β-Si3N4 [P63/m] / MACE-MPA-0+D3(BJ) (machine-learned potential) / volume of the unit cell (14 atoms) 145.7 Å³ / volume per atom 10.41 Å³
GeScBiTe4 [I-4m2] / r2SCAN+SOC / volume of the unit cell (Z = 2) 446.9 Å³ / volume per atom 31.92 Å³
Sc4YBN6 [P2/m] / PET-MAD-S 1.6 (machine-learned potential) / volume of the unit cell (Z = 1) 135.2 Å³
Zn3V [P63/mmc] / PET-OMat-S (machine-learned potential) / volume of the unit cell (8 atoms) 113.5 Å³ / volume per atom 14.19 Å³
Ta4BN [I-4m2] / r²SCAN / volume of the unit cell (12 atoms) 169.3 Å³
Ga2AlZn3Y3La3 [Imm2] / HSE06 / volume of the unit cell (Z = 2) 603.9 Å³
SiGe3O8 [P2] / PBEsol / volume of the unit cell 106.0 Å³ / number of formula units Z 1 / volume per atom 8.835 Å³
B4N2AsP [Pm] / HSE06 / volume of the unit cell 71.68 Å³ / number of atoms in the cell 8
η-AuSn4 [Ccce] / PET-OMAD-S (machine-learned potential) / volume of the unit cell 495.9 Å³ / number of formula units Z 4 / volume per atom 24.80 Å³
tetragonal FeBiO3 / r2SCAN+U / volume of the unit cell 66.30 Å³ / number of formula units Z 1 / volume per atom 13.26 Å³
Sc2HfO2 [Immm] / AM05 / volume of the unit cell 132.7 Å³ / number of formula units Z 2 / volume per atom 13.27 Å³
Ti3SiO8 [C222] / PW91 / volume of the unit cell (24 atoms) 263.3 Å³ / volume per atom 10.97 Å³
trilayer nickelate Ni3La4O8 / MACE-MPA-0 (machine-learned potential) / volume of the unit cell (Z = 2) 431.3 Å³
MnMgO2 [P3m1] / rigid-ion Morse (force field) / volume of the unit cell 156.2 Å³ / number of formula units Z 3
ZnCdO2 [P-4m2] / LDA / volume of the unit cell 53.94 Å³ / number of formula units Z 1
MoBiN3 [Cmcm] / r²SCAN / volume of the unit cell 291.6 Å³ / number of atoms in the cell 20 / volume per atom 14.58 Å³
AlCuCo [Imma] / MACE-MPA-0 (machine-learned potential) / volume of the unit cell 151.0 Å³ / number of formula units Z 4
4H-Ge [P63/mmc] / optB88-vdW / volume of the unit cell (8 atoms) 194.8 Å³
AuNb2C [R3m] / PET-OMAD-S (machine-learned potential) / volume of the unit cell (hexagonal axes, 12 atoms) 174.8 Å³
Mo4AlS8 [F-43m] / r²SCAN / volume of the unit cell (Z = 4) 937.6 Å³ / volume per atom 18.03 Å³
CdMgS2 [R3m] / PBEsol / volume of the unit cell (hexagonal axes) 283.7 Å³ / number of formula units Z 3 / volume per atom 23.64 Å³
CrNaSi2O6 pyroxene / r²SCAN / volume of the unit cell 419.6 Å³ / number of formula units Z 4
pyrochlore Ti2Sm2O7 / PBEsol / volume of the unit cell 1057 Å³ / number of atoms in the cell 88
thio-LISICON Li4GeS4 / PBEsol / volume of the unit cell (36 atoms) 657.7 Å³